{"compound": "hcp cobalt metal", "method": "revPBE", "volume of the conventional unit cell (2 atoms) [Å³]": 22.18}
{"compound": "δ-niobium(III) nitride", "method": "r²SCAN+D4", "volume of the conventional unit cell (Z = 4) [Å³]": 85.20}
{"compound": "Mg3HgS4 (magnesium mercury sulfide)", "space_group": "Cmmm, #65", "method": "PET-OMat-S (machine-learned potential)", "volume of the conventional unit cell [Å³]": 303.9, "number of formula units Z": 2}
{"compound": "Yb6IrO12", "space_group": "R-3", "method": "r2SCAN", "volume of the conventional unit cell (hexagonal axes, Z = 3) [Å³]": 729.6}
{"compound": "CH4N2O", "space_group": "Pnma, #62", "method": "HSE06+D3", "remark": "doubtful: two programs disagree under rVV10", "volume of the conventional unit cell (Z = 4) [Å³]": 261.7, "volume per atom [Å³]": 8.178}
{"compound": "Ca3LaGe4 (calcium lanthanum germanide)", "space_group": "Imm2, #44", "method": "r2SCAN", "volume of the conventional unit cell [Å³]": 403.8, "number of atoms in the cell": 16}
{"compound": "MoSSe", "space_group": "P3m1", "method": "LDA", "volume of the conventional unit cell [Å³]": 53.52, "number of formula units Z": 1, "volume per atom [Å³]": 17.84}
{"compound": "InCl3 (indium trichloride)", "space_group": "C2/m, #12", "method": "PET-OMat-S+D3(BJ) (machine-learned potential)", "volume of the conventional unit cell (16 atoms) [Å³]": 428.7, "volume per atom [Å³]": 26.79}
{"compound": "cubic perovskite caesium cadmium fluoride", "space_group": "Pm-3m, #221", "method": "PBE", "volume of the conventional unit cell [Å³]": 94.45, "number of formula units Z": 1, "volume per atom [Å³]": 18.89}
{"compound": "Ca4Ag3AuSb4", "space_group": "Imm2", "method": "r2SCAN", "volume of the conventional unit cell [Å³]": 617.4, "number of atoms in the cell": 24}
{"compound": "Hf26Ta4W2C19N13", "space_group": "P4/mmm, #123", "method": "r2SCAN", "volume of the conventional unit cell (Z = 1) [Å³]": 757.1, "volume per atom [Å³]": 11.83}
{"compound": "BaSnS3 (barium tin sulfide)", "space_group": "R-3c, #167", "method": "SevenNet-0 (machine-learned potential)", "volume of the conventional unit cell (hexagonal axes, Z = 6) [Å³]": 782.5}